| compound | space group | system | theory | remark | result |
|---|---|---|---|---|---|
| Ag$_4$Cu$_3$ | C2/m | - | r2SCAN | - | mean atomic volume 15 Å³/atom |
| Y$_2$ZrS$_5$ | Pnma | - | r2SCAN | - | highest polar longitudinal optical phonon frequency 368 1/cm |
| sodium hexanitrorhodate(III) (Na$_3$Rh(NO$_2$)$_6$) | R$\bar{3}$m | - | r2SCAN | - | average on-site force constant of Na 47 N/m; average on-site force constant of Rh 496 N/m; average on-site force constant of N 775 N/m; average on-site force constant of O 395 N/m |
| RhPd2 | P4/nmm | - | r2SCAN | - | ΔE$_f$ 0.0 eV/atom |
| Ca2Ni4AlGe3 | P-4m2 | - | r2SCAN | - | interband imaginary permittivity ε″ at 0.5 eV 93; interband imaginary permittivity ε″ at 0.75 eV 45; interband imaginary permittivity ε″ at 1 eV 27; interband imaginary permittivity ε″ at 1.25 eV 20; interband imaginary permittivity ε″ at 1.5 eV 14; interband imaginary permittivity ε″ at 2 eV 12 |
| LaCuHf$_2$N$_4$ | Cmcm | vanadium-on-Hf substitution | HSE06 | - | E(0/+) - E$_{VBM}$ 0.21 eV; E$_{CBM}$ - E(0/+) 0.80 eV |
| Nd$_2$PtCu | Amm2 | - | r²SCAN+SOC | - | density of states within about 0.2 eV of the Fermi energy 1.450 states/eV per atom; maximum local spin moment 2.991 μB; largest single-atom μ$_{orb}$ (magnitude) 0.652 μB |
| Na$_4$Ca$_2$TiAs$_4$ | Cc | - | r²SCAN+rVV10 | - | mean atomic volume 25 Å³/atom |
| BaCu$_6$CdIn$_6$O$_{14}$ | R$\bar{3}$ | - | HSE06 | - | mean atomic volume 15 Å³/atom |
| Ga$_4$SnSb$_2$Se | I$\bar{4}$2m | T = 600 K | r²SCAN+rVV10 | - | third-order anharmonic force in classically sampled thermal configurations as a percent of the harmonic force 26; 4ph percentage of the scattering rate of heat-carrying modes 22; Wigner coherence term as a percentage of total κ$_L$ 3 |
| HoBi$_2$O$_4$Cl | P4/mmm | - | r2SCAN | - | electron occupation of the 5d subshell per holmium atom 1.1; Ho 5d-band center vs. VBM (occupied states) -2.95 eV; electron occupation of the 6s subshell per bismuth atom 1.7; Bi 6s-band center vs. VBM (occupied states) -8.14 eV; electron occupation of the 6p subshell per bismuth atom 1.4; Bi 6p-band center vs. VBM (occupied states) -3.39 eV |
| amorphous tin-oxygen (33.3 at.% Sn and 66.7 at.% O) | - | vacancy on the O site, site average | HSE06 | this method missed its lab check; a learned potential made the glass | E$_{vert}$(0→+1) referenced to the valence band maximum 0.94 eV; E$_C$ − E$_t$, vertical transition 0 → +1 1.36 eV |
| Ag$_3$SnP$_7$ | P2$_1$/m | - | r2SCAN | - | average longitudinal optical (LO) phonon energy 19 meV |
| Sb$_5$O$_7$I | P2$_1$/c | - | r²SCAN+rVV10 | - | principal component of the electric field gradient at the iodine site 5.38 ×10²¹ V/m²; I-site field-gradient asymmetry parameter 0.45; abs(C$_Q$) for I 89.5 MHz; highest pure quadrupole resonance frequency of iodine 25.9 MHz |
| C2/m CoGe (001)/P2$_1$/c Ca$_3$WO$_6$ (001) junction | - | - | r²SCAN+rVV10 | - | d$_{min}$ (film–substrate) 1.79 Å |
| RbLi2Ga2(BO3)3 | P2/c, no. 13 | at T = 300 K | r2SCAN | - | median group speed of heat-conducting phonon modes 2.2 km/s |
| EuYIn(10$\bar{1}$2) surface | P6$_3$/mmc | - | r2SCAN | - | adsorption energy E$_{ads}$ of N at the r2SCAN level -2.74 eV |
| TaZrC$_2$ | C2/m | - | LAK | doubtful: it includes the strain energy of another functional's geometry | ΔE$_f$ -0.8 eV/atom |
| Cr(O$_2$)F$_4$ | P$\bar{1}$ | - | r²SCAN+rVV10 | - | mean atomic volume 13 Å³/atom |
| Nb$_{14}$ZnSn | P4/mmm | - | r2SCAN | - | mean atomic volume 18 Å³/atom |
| Y4Hf3O12 | P-1 | Hf on Y's site, site 2i at 0.11 0.13 0.4, in the growth that favours it most | r²SCAN with HSE06 band edges | - | formation energy (charge +1, Fermi level at VBM) -4.42 eV; formation energy (charge -1, Fermi level at VBM) 5.87 eV |
| Cs$_2$WSCl$_5$ | I4mm | - | r²SCAN+U+rVV10 | - | energy above the hull (EAH) 39 meV/atom; volumetric mass density 4.14 g/cc |
| BaThBr$_6$ | Pmma | Ba self-interstitial | r²SCAN+rVV10 with HSE06 band edges | further charges may be stable | no. of unpaired e⁻ (charge +2) 0.00; no. of unpaired e⁻ (charge +1) 1 |
| P-421c Pd4Se(001) on R-3m BaTiF6(10-10) | - | - | r²SCAN+rVV10 | - | d$_{min}$ (film–substrate) 2.32 Å; interface dipole barrier 0.175 eV |
| TiCoPtZn | F$\bar{4}$3m | - | r2SCAN | - | logarithmic volume derivative of the magnetic moment 0.97; bulk modulus 184 GPa |
| Sc8Se | P-62m | (10-10) surface, ending in Sc over Sc and Sc | r2SCAN | - | workfunction 3.3 eV |
| Rb2CaMgF6 | Fm-3m | - | PBEsol0 | - | computed minimum direct band gap 9.804 eV |
| MnCuGa | Imma | - | r2SCAN | - | net magnetic moment μ 0.0 μB per atom |
| BaRhSbO$_6$ | P312 | T = 300 K | r2SCAN | - | κ$_L$ 4.7 W m-1 K-1; lattice thermal conductivity without isotope scattering 4.7 W m-1 K-1; lattice thermal conductivity at a grain size of 100 nm 3.6 W m-1 K-1; lattice thermal diffusivity α$_L$ 2.3 mm²/s; heat capacity at constant volume (C$_v$) 2.06 MJ/(m³ K); heat-capacity-weighted anharmonic phonon linewidth as a percentage of frequency 1.7 |
| Ca$_2$AgCuP$_2$ | P$\bar{6}$m2 | - | PBEsol | - | bulk modulus K 74 GPa |
| ordered Sr$_{0.8}$Ca$_{0.2}$O(310) surface | I4/m | outermost layer Sr$_4$CaO$_5$, subsurface Sr$_4$CaO$_5$ | r2SCAN | - | height of occupied surface states above the valence-band maximum (VBM) 0.24 eV; empty surface state depth below E$_C$ 0.61 eV; isotropic part of the surface stress tensor (positive for tension) 1.8 N/m |
| Sr2Al6O11 | Pnnm | - | HSE06 | - | computed energy gap 5.9 eV |